First-principles data

Compound, Space group, Theory, Remark, Result
Ga2Rh4NiMg, "P4/mmm, tetragonal", r²SCAN, -, elastic constant (C11) 341 GPa; elastic constant (C12) 108 GPa; elastic constant (C13) 142 GPa; elastic constant (C33) 296 GPa; elastic constant (C44) 116 GPa; elastic constant (C66) 76.6 GPa
Y2ScAl2, P4/mbm, r²SCAN, -, elastic constant (C11) 117 GPa; elastic constant (C12) 33.4 GPa; elastic constant (C13) 51.9 GPa; elastic constant (C33) 85.4 GPa; elastic constant (C44) 61.5 GPa; elastic constant (C66) 54.6 GPa
CdC5ONH5Cl2, "C2/c, monoclinic", r2SCAN+rVV10, elastically unstable, elastic constant (C11) 30.1 GPa; elastic constant (C12) 15.8 GPa; elastic constant (C13) 14.0 GPa; elastic constant (C22) 35.7 GPa; elastic constant (C23) 23.0 GPa; elastic constant (C33) 44.1 GPa
Ba2Co2As2N, P-1, r²SCAN, -, elastic constant (C44) 31.0 GPa; elastic constant (C55) 31.8 GPa; elastic constant (C66) 32.4 GPa; elastic constant (C14) -9.8 GPa; elastic constant (C15) 0.6 GPa; elastic constant (C16) -8.4 GPa
In3PTe3, "Pmn21, orthorhombic", r2SCAN+rVV10, -, elastic constant (C11) 71.7 GPa; elastic constant (C12) 11.8 GPa; elastic constant (C13) 26.4 GPa; elastic constant (C22) 60.3 GPa; elastic constant (C23) 26.3 GPa; elastic constant (C33) 50.6 GPa
InAg6F12, "R-3, rhombohedral", r²SCAN, -, elastic constant (C11) 78.5 GPa; elastic constant (C12) 52.0 GPa; elastic constant (C13) 64.2 GPa; elastic constant (C33) 103 GPa; elastic constant (C44) 15.4 GPa; elastic constant (C14) 0.0 GPa
Zn4La, "Cmcm, orthorhombic", r²SCAN, -, elastic constant (C44) 38.6 GPa; elastic constant (C55) 54.0 GPa; elastic constant (C66) 36.9 GPa
Ni4La11Ge6, "C2/m, monoclinic", r²SCAN, -, elastic constant (C44) 38.7 GPa; elastic constant (C55) 18.9 GPa; elastic constant (C66) 28.5 GPa; elastic constant (C15) -6.7 GPa; elastic constant (C25) 2.6 GPa; elastic constant (C35) -1.7 GPa
RhMg2Sr, "Cmcm, orthorhombic", r²SCAN, -, elastic constant (C44) 20.0 GPa; elastic constant (C55) 36.7 GPa; elastic constant (C66) 25.3 GPa
V2NbSe4, "C2/m, monoclinic", r²SCAN, -, elastic constant (C46) 9.7 GPa
NbFeF6, "P-1, triclinic", r2SCAN+U, -, elastic constant (C44) 34.6 GPa; elastic constant (C55) 25.0 GPa; elastic constant (C66) 21.3 GPa; elastic constant (C14) -16.6 GPa; elastic constant (C15) 1.4 GPa; elastic constant (C16) 0.7 GPa
Ti3CrC2As2, P3m1, r²SCAN, -, elastic constant (C11) 264 GPa; elastic constant (C12) 99.8 GPa; elastic constant (C13) 119 GPa; elastic constant (C33) 303 GPa; elastic constant (C44) 157 GPa; elastic constant (C14) 1.7 GPa
AlTi4C2S, "P-6m2, hexagonal", r²SCAN, -, elastic constant (C11) 343 GPa; elastic constant (C12) 72.2 GPa; elastic constant (C13) 77.5 GPa; elastic constant (C33) 317 GPa; elastic constant (C44) 136 GPa
Ba2Ag5GaAl4, Amm2, r²SCAN, -, elastic constant (C11) 117 GPa; elastic constant (C12) 32.6 GPa; elastic constant (C13) 44.4 GPa; elastic constant (C22) 95.2 GPa; elastic constant (C23) 44.4 GPa; elastic constant (C33) 94.9 GPa
SiTe, "C2, monoclinic", r2SCAN+rVV10, -, elastic constant (C46) 2.6 GPa
ordered Hf2In0.5Al0.5, "C2/m, monoclinic", r²SCAN, -, elastic constant (C44) 79.8 GPa; elastic constant (C55) 64.6 GPa; elastic constant (C66) 62.1 GPa; elastic constant (C15) -41.7 GPa; elastic constant (C25) -13.1 GPa; elastic constant (C35) 41.0 GPa
Zn3PtNi2Zr3, "P-62m, hexagonal", r²SCAN, -, elastic constant (C11) 226 GPa; elastic constant (C12) 108 GPa; elastic constant (C13) 129 GPa; elastic constant (C33) 163 GPa; elastic constant (C44) 66.0 GPa
SnCoGe, "F-43m, cubic", r²SCAN, -, elastic constant (C11) 181 GPa; elastic constant (C12) 89.9 GPa; elastic constant (C44) 29.9 GPa
IrCoScSi2, "I-4m2, tetragonal", r²SCAN, -, elastic constant (C11) 296 GPa; elastic constant (C12) 138 GPa; elastic constant (C13) 114 GPa; elastic constant (C33) 329 GPa; elastic constant (C44) 91.1 GPa; elastic constant (C66) 129 GPa
ordered V5Ge1.5Si1.5, "Fmm2, orthorhombic", r²SCAN, -, elastic constant (C11) 332 GPa; elastic constant (C12) 57.2 GPa; elastic constant (C13) 60.9 GPa; elastic constant (C22) 338 GPa; elastic constant (C23) 83.3 GPa; elastic constant (C33) 333 GPa
Mg2CaSe3, "Immm, orthorhombic", r²SCAN, -, elastic constant (C11) 118 GPa; elastic constant (C12) 29.5 GPa; elastic constant (C13) 35.3 GPa; elastic constant (C22) 115 GPa; elastic constant (C23) 29.6 GPa; elastic constant (C33) 118 GPa
C8H7N3O4, "P-1, triclinic", r2SCAN+rVV10, -, elastic constant (C11) 24.7 GPa; elastic constant (C12) 18.1 GPa; elastic constant (C13) 19.8 GPa; elastic constant (C22) 27.1 GPa; elastic constant (C23) 17.2 GPa; elastic constant (C33) 47.8 GPa
elpasolite BiNaCs2F6, -, r²SCAN, -, elastic constant (C11) 66.2 GPa; elastic constant (C12) 22.2 GPa; elastic constant (C44) 18.0 GPa
RhAlCa2O6, "P21/c, monoclinic", r²SCAN, -, elastic constant (C44) 113 GPa; elastic constant (C55) 96.8 GPa; elastic constant (C66) 87.6 GPa; elastic constant (C15) -4.4 GPa; elastic constant (C25) -5.1 GPa; elastic constant (C35) 7.9 GPa